MgGa$_2$Te$_2$Se$_2$ in P1, triclinic; r2SCAN+rVV10; volume 28.5 A^3/atom
Li$_2$CrO$_3$ in Fddd, orthorhombic; harmonic phonons (r2SCAN+U, with PBEsol+U's Born charges); softest zone-centre optic mode frequency (r²SCAN+U, negative when imaginary) 94 cm-1; highest zone-centre mode frequency from r²SCAN+U, neglecting LO–TO splitting 728 cm-1; lowest vibrational frequency among modes that double the unit cell (r2SCAN with Hubbard U, negative for an unstable mode) 70 cm-1; imaginary soft-mode frequency from r2SCAN with a Hubbard U correction (most negative value, 0 if none) 0 cm-1; maximum phonon frequency ω$_{max}$ calculated with r²SCAN+U 747 cm-1; r²SCAN+U mean phonon frequency ⟨ω⟩ 404 cm-1